First-principles data

LDA gives full-Heusler SnNi₂Ti a unit-cell volume of 213.0 Å³, a number of atoms in the cell of 16 and a volume per atom of 13.31 Å³.
r2SCAN+U gives double perovskite WMnCa₂O₆ a cell volume V of 240.8 Å³ and a number of atoms in the cell of 20.
AM05 gives WC-type tantalum carbide a unit cell volume (Z = 1) of 22.55 Å³ and a volume per atom of 11.27 Å³.
r2SCAN predicts that orthorhombic intermetallic Mo₁₃Cr₃ in Amm2 has a unit cell volume (Z = 2) of 483.5 Å³.